formula; space group; functional; result
Al2MgSiAs4; Pmn21, #31; r2SCAN; conventional cell volume (Z = 2) 370.7 Å³
rubidium zinc phosphide RbZn4P3; R-3m, #166; PBEsol; conventional cell volume (hexagonal axes, Z = 3) 481.6 Å³
palladium nickel silicide PdNi3Si2; P-3m1, #164; PET-OMat-S (machine-learned potential); conventional cell volume (6 atoms) 71.11 Å³
Na3PS4; Pmn21, #31; PET-OMat-S (machine-learned potential); conventional cell volume (16 atoms) 423.8 Å³
CdHg2S3; P3m1; Stillinger-Weber (force field); "conventional cell volume 150.2 Å³; number of formula units Z 1; volume per atom 25.03 Å³"
ordered TlSe0.25S0.75; Fmm2, #42; r2SCAN; conventional cell volume (32 atoms) 878.7 Å³
barium cadmium nitride Ba2CdN2; I4/mmm, #139; PBEsol; "conventional cell volume (10 atoms) 233.0 Å³; volume per atom 23.30 Å³"
Pb4SrTe5; R-3m; r2SCAN; "conventional cell volume (hexagonal axes) 1067 Å³; number of atoms in the cell 30; volume per atom 35.57 Å³"
Ag3Zn2; R-3m; PET-MAD-S 1.6 (machine-learned potential); conventional cell volume (hexagonal axes, 15 atoms) 243.5 Å³
cadmium tin oxide CdSnO2; Imma, #74; SevenNet-0+D3(BJ) (machine-learned potential); "conventional cell volume 254.5 Å³; number of formula units Z 4"
Y-Zn-Ga compound Y3Zn4Ga4; Immm, #71; r2SCAN; conventional cell volume (22 atoms) 425.0 Å³
ordered ZnSe0.25S0.75; P-43m, #215; r2SCAN; conventional cell volume (8 atoms) 162.6 Å³
Ca2Si3O8; C2/m, #12; SevenNet-l3i5 (machine-learned potential); "conventional cell volume 277.8 Å³; number of formula units Z 2"
lithium selenide LiSe8; P-1, #2; HSE06+D3(BJ); conventional cell volume (9 atoms) 216.0 Å³
cotunnite-type ZrO2; -; r²SCAN+D3(BJ)-ATM; conventional cell volume (Z = 4) 120.6 Å³
In2Al3As3P2; Imm2; CHGNet 0.3.0 (machine-learned potential); "conventional cell volume 492.7 Å³; number of atoms in the cell 20; volume per atom 24.63 Å³"